Calculated properties

| Crystal | Space group | Case | Functional | Result |
|---|---|---|---|---|
| L12 NaPb3(111) slab | - | NaPb3 termination above NaPb3 | r2SCAN | outward relaxation of surface Na atoms relative to the slab center 0.17 Å; outward relaxation of surface Pb atoms relative to the slab center -0.12 Å |
| Al2SeO6(100) slab | Pnnm, orthorhombic | 2 O termination above O | r2SCAN | outward relaxation of surface O atoms relative to the slab center -0.09 Å |
| Ti2FeSi2(001) slab | C2/m, monoclinic | Ti termination above Si | r2SCAN | outward relaxation of surface Ti atoms relative to the slab center -0.17 Å |
| Zr5TaN6(131) slab | C2/m, monoclinic | Zr5TaN6 termination above Zr5TaN6 | r2SCAN | outward relaxation of surface N atoms relative to the slab center 0.09 Å; outward relaxation of surface Zr atoms relative to the slab center -0.11 Å; outward relaxation of surface Ta atoms relative to the slab center -0.23 Å |
| AgNb3O8 | Ibam | (011) surface, ending in O over O | r2SCAN | outward relaxation of surface O atoms relative to the slab center 0.20 Å |
| Y6SbO12(0001) slab | R-3, rhombohedral | 3 O termination above 3 O and 3 Y | r2SCAN | outward relaxation of surface O atoms relative to the slab center -0.12 Å |
| B2 IrGa(100) slab | - | half a plane of Ga termination above Ir | r2SCAN | outward relaxation of surface Ga atoms relative to the slab center -0.24 Å |
| ordered In0.5Al0.5P(110) slab | I-42d, tetragonal | P termination above InAl | r2SCAN | outward relaxation of surface P atoms relative to the slab center 0.18 Å |